When rhombohedral ScZr4S8 (R-3m) is calculated with r2SCAN meta-GGA, the resistivity times mean free path along worst axis is 45.8 ×10⁻¹⁶ Ω m².
When tetragonal La6MgZn (I4/mmm) is calculated with r2SCAN meta-GGA, the resistivity times mean free path along worst axis is 80.1 ×10⁻¹⁶ Ω m².
We ran r2SCAN meta-GGA on hexagonal GdCo3B2 (P6/mmm) and found that its resistivity times mean free path along worst axis is 38.8 ×10⁻¹⁶ Ω m².
When tetragonal V3Cr2Pd (P4/mmm) is calculated with r2SCAN meta-GGA, the resistivity times mean free path along worst axis is 22.5 ×10⁻¹⁶ Ω m² and the spin polarisation of current is 8 %.